[r²SCAN+rVV10] C13H10N2O (P21): calculated energy band gap = 2.8 eV
[DFT-r2SCAN] ZnBe3Te4 (331) (P-43m, no. 215): γ_surf = 0.5 J m-2
[DFT-HSE06] monoclinic HfO2 (P21/c), Ba on Hf's site next to Ta on Hf's site (remark: the host may rearrange around Ba_Hf–Ta_Hf(+1)): total spin moment for q = +1 = 0 μB
[DFT-r2SCAN] ZrTiCoIr (F-43m, no. 216): real part of the dielectric function at 633 nm = 11, imaginary part of the dielectric constant at a wavelength of 633 nm = 14
[DFT-r2SCAN] MgIrGa3 (P21/m, no. 11): color coordinate L* = 80, CIELAB a* = 0.00, CIE 1976 b* coordinate = 1, chroma in the CIE L*a*b* colour space = 2
[DFT-r2SCAN] NiRh2Pt (P4mm, no. 99): AFM–PM transition temperature T_N = 191 K, magnetic transition temperature from mean-field theory (MFT) = 241 K, magnon bandwidth W = 647 meV
[DFT-r2SCAN] Ba3NbF10 (Cmcm, no. 63): c_v at 298 K = 0.442 J g⁻¹ K⁻¹
[DFT (LDA)] ZrSn3S7Se (Pm, no. 6), free-standing 2D crystal, 1 ML: energy of cleavage = 0.2 J m-2
[DFT-r2SCAN] Sr3Ca2Al9 (R-3m): zz component of the Ca electric-field-gradient tensor in its principal axis system = 0.70 ×10²¹ V/m², η_Q(Ca) = 0.00, magnitude of e²qQ/h at the Ca site = 0.695 MHz, highest Ca NQR frequency = 0.149 MHz
[DFT-r2SCAN] ordered YNi2SiAs0.5P0.5 (Amm2, no. 38): mean As–neighbor distance (5 nearest neighbors) = 2.391 Å
[AM05] RbBeBr3 (Cmc21) (remark: doubtful: it includes the strain energy of another functional's geometry): formation energy = -1.4 eV/atom
[r²SCAN+rVV10] C11H18N4S3 (P21, no. 4): C46 = -0.1 GPa